Calculated properties

[r²SCAN] Hg₃Te₂Se [Imm2]: average volume per atom = 33.4 Å3/atom
[HSE] Ti₂ZnGe₃ [Amm2], -2% biaxial strain in the (100) plane: average volume per atom = 15.2 Å3/atom
[r²SCAN] Pd₈Zn₂P [P4/mmm]: average volume per atom = 14.7 Å3/atom
[r²SCAN+rVV10] KTbTeSe [R3m]: average volume per atom = 31.7 Å3/atom